DFT results

NaScPuBr6 (P-31c); r2SCAN+U; site moments (Sc): 0.26 μB; site moments (Pu): 5.30 μB
YbPuO4 (R-3m); r2SCAN+U; site moments (Yb): -0.91 μB; site moments (Pu): 2.91 μB
RbLaPuCl6 (P-31c); r2SCAN+U; site moments (La): 0.06 μB; site moments (Pu): 5.43 μB
Cs2CeYSe4 (P-3m1); r2SCAN+rVV10; site moments (Ce): 1.01 μB
V5Mo4Mn (P4/mmm); r²SCAN; site moments (Mn): 2.89 μB
Gd2CCl (R-3m); r²SCAN; site moments (Gd): 7.02 μB; site moments (C): -0.20 μB
Fr2US3 (C2/m); r2SCAN+rVV10; site moments (U): 1.92 μB
Li2CuRhO4 (P2/m); r²SCAN; site moments (Cu): 0.45 μB; site moments (Rh): -0.41 μB
TiFe6Ga (Cmmm); r²SCAN; site moments (Ti): -1.05 μB; site moments (Ga): -0.10 μB
Mn3SbO8 (P63mc); r2SCAN+U; site moments (Mn): 2.97 μB
HgVSeS (R3m); r2SCAN+rVV10; site moments (V): 0.86 μB; site moments (Se): -0.09 μB; site moments (S): -0.04 μB
Sr8GaAl2 (C2/m); r²SCAN; site moments (Ga): -0.20 μB; site moments (Al): -0.06 μB
NaEuSiO4 (Pnma); r²SCAN; site moments (Eu): 5.92 μB
Rb2Np2ZrS6 (C2/m); r2SCAN+rVV10; site moments (Np): 3.57 μB; site moments (Zr): 0.11 μB
Ra2MnCmO6 (Fm-3m); r2SCAN+U; site moments (Mn): 2.90 μB; site moments (Cm): 5.73 μB; site moments (O): -0.10 μB
Sc2HfGa2 (P4/mbm); r²SCAN; site moments (Sc): 0.18 μB; site moments (Hf): 0.40 μB